Calculated properties

formula, space group, functional, result
InSnSb2, R-3m, r2SCAN+rVV10, states at the Fermi level per eV per atom of its element (In 5s) 0.098; states at the Fermi level per eV per atom of its element (In 5p) 0.21; states at the Fermi level per eV per atom of its element (Sn 5s) 0.10; states at the Fermi level per eV per atom of its element (Sn 5p) 0.21; states at the Fermi level per eV per atom of its element (Sb 5s) 0.031; states at the Fermi level per eV per atom of its element (Sb 5p) 0.71
SrNiAl9, P63/mmc, r²SCAN, states at the Fermi level per eV per atom of its element (Sr 4d) 0.30; states at the Fermi level per eV per atom of its element (Ni 3d) 0.22; states at the Fermi level per eV per atom of its element (Al 3p) 0.19